formula  space group  method  remark  result
RuPdTl2Cl6  Fm-3m  r²SCAN+rVV10  -  conventional cell volume 945.2 Å³; number of formula units Z 4
Ti3GaO6  R3  DFT-r2SCAN  -  conventional cell volume (hexagonal axes, 30 atoms) 312.3 Å³
Al2Ru2Nd2B  I4/mmm  DFT-r2SCAN  -  conventional cell volume 274.0 Å³; number of atoms in the cell 14
Ti7Rh  Immm  DFT-PBEsol  -  conventional cell volume 255.7 Å³; number of formula units Z 2; volume per atom 15.98 Å³
FeCa3O4  Pm-3m  DFT-PBEsol  -  conventional cell volume 99.97 Å³; number of formula units Z 1; volume per atom 12.50 Å³
Li5Ni2NbO8  P2/c  DFT-r2SCAN  -  conventional cell volume (32 atoms) 280.0 Å³
Au2GeSe3  Imm2  HSE12s+SOC  -  conventional cell volume 301.4 Å³; number of atoms in the cell 12
hcp metallic silver  -  DFT-HSE06  -  conventional cell volume 35.61 Å³; number of atoms in the cell 2
scrutinyite (plumbic oxide)  -  DFT (LDA)  doubtful: it relaxed to a cell whose proportions differ from the given one's by over 8%  conventional cell volume (12 atoms) 156.9 Å³
Ba4Cu3O7  I-43m  r²SCAN+U  -  conventional cell volume (28 atoms) 459.8 Å³; volume per atom 16.42 Å³
Nb4AlYSr3SiO14  P21  SCAN  -  conventional cell volume 628.3 Å³; number of formula units Z 2
Zn3MgTe4  P-43m  PET-OMAD-S (machine-learned potential)  -  conventional cell volume 234.4 Å³; number of atoms in the cell 8
Co2CaBa4N4  P21/c  DFT-r2SCAN  -  conventional cell volume 1027 Å³; number of atoms in the cell 44
zinc metagermanate ilmenite  -  PBE+U  -  conventional cell volume (hexagonal axes) 313.2 Å³; number of atoms in the cell 30
CuVBr2F  P2/m  DFT-PBEsol  -  conventional cell volume (Z = 1) 98.06 Å³; volume per atom 19.61 Å³
L12 scandium trialuminide  -  DFT (LDA)  -  conventional cell volume 65.38 Å³; number of atoms in the cell 4; volume per atom 16.34 Å³
ZrTa2C  Cmmm  HISS  -  conventional cell volume (Z = 2) 129.4 Å³
TiScN  Imma  DFT-r2SCAN  -  conventional cell volume 171.2 Å³; number of formula units Z 4
BiNaP2Se6  Pc  DFT-r2SCAN  -  conventional cell volume 516.2 Å³; number of formula units Z 2
Co2MoTa  Pmmm  DFT-PBEsol  -  conventional cell volume 52.22 Å³; number of atoms in the cell 4
C8H6N2O2S4  P-1  optB88-vdW  -  conventional cell volume (Z = 1) 259.6 Å³
CuNb3N  Cmcm  DFT-r2SCAN  -  conventional cell volume (Z = 4) 282.4 Å³; volume per atom 14.12 Å³
Al2ScYN4  R-3m  PET-OMAD-S (machine-learned potential)  -  conventional cell volume (hexagonal axes, 24 atoms) 251.3 Å³; volume per atom 10.47 Å³
Sn2SiGeO8  Pmmm  WC  -  conventional cell volume (12 atoms) 129.5 Å³
Rb2VRu3As4  P42/mcm  r²SCAN+rVV10  -  conventional cell volume (Z = 2) 454.8 Å³
PdIr3SiGe3  Pm  DFT-PBE  -  conventional cell volume 126.7 Å³; number of atoms in the cell 8; volume per atom 15.84 Å³
CdMgTe2  R3m  vdW-DF-cx  -  conventional cell volume (hexagonal axes) 830.2 Å³; number of formula units Z 6
Ho2Cu2O5  Pna21  DFT-r2SCAN  -  conventional cell volume (36 atoms) 463.7 Å³; volume per atom 12.88 Å³
calcium digermanide  P63mc  PET-OMat-S (machine-learned potential)  -  conventional cell volume (6 atoms) 144.7 Å³
RuHfK2O6  Fm-3m  DFT-PBEsol  doubtful  conventional cell volume 499.0 Å³; number of formula units Z 4
K2SiGeH6  Pm  PBEsol+D3  -  conventional cell volume (10 atoms) 149.1 Å³
Na6OS2  P-62m  DFT-r2SCAN  -  conventional cell volume 162.1 Å³; number of formula units Z 1